First-principles data

Formula	Symmetry	System	Method	Remark	Result
Ru2Si/ZnS(110) interface	-	-	r2SCAN	-	interface energy 1.49 J/m²
Cd1 Hf1 Mg5 O8	Immm	-	r²SCAN+D3(BJ)	doubtful	hole mass (harmonic mean over directions) 1.541 m_e
FeCu2Pt	P4/mmm	-	BEEF-vdW	-	magnetic moment 0.87 μB per atom
CaAuGe2	Cmcm	-	r2SCAN	-	mean Bader basin volume (Ca) 14.6 Å³; mean Bader basin volume (Au) 26.1 Å³; mean Bader basin volume (Ge) 22.5 Å³
K3LiPtO4	C2/c	-	HSE06	-	computed least direct gap 1.53 eV
SrCuF4	I41/a	-	r²SCAN+U	-	quadrupole coupling size (Cu) 113 MHz; highest NQR line (Cu) 56.6 MHz; field gradient Vzz (F) 8.90 ×10²¹ V/m²; field gradient's asymmetry (F) 0.25
Ca2B5O9Br	Pnn2	-	r2SCAN	-	bulk modulus 74 GPa
Mo1 Os1 Ta2	Fm-3m	at the lattice parameters of Ta2MoFe	MN15-L	-	density of states within about 0.2 eV of the Fermi level 0.279 states/eV per atom; mean Fermi velocity 5.213 10⁵ m/s
Ti4SnC2Te	P-6m2	119Sn Mössbauer spectrum	r2SCAN	-	isomer shift against CaSnO3 or SnO2 (Sn) 2.08 mm/s; quadrupole splitting (Sn) 2.59 mm/s; field gradient Vzz (Sn) -31.3 ×10²¹ V/m²; field gradient's asymmetry (Sn) 0.00
C10H16O	P2_1	-	r²SCAN+rVV10	-	electrons per atom (filled shells, C 2p) 2.9; band centre from the valence band top (filled shells, C 2p) -4.39 eV; electrons per atom (filled shells, H 1s) 0.7; band centre from the valence band top (filled shells, H 1s) -4.82 eV; electrons per atom (filled shells, O 2p) 4.6; band centre from the valence band top (filled shells, O 2p) -3.55 eV
Al1 Co1 Fe1 Ru1	F-43m	-	r2SCAN	-	interband ε2 (3 eV) 22; interband ε2 (5 eV) 7.1
Br6 Mn1 Pu1 Rb1	P-31c	-	r²SCAN+U	-	band centre from the valence band top (filled shells, Pu 5f) -0.57 eV; electrons per atom (filled shells, Br 4p) 5.5; band centre from the valence band top (filled shells, Br 4p) -2.03 eV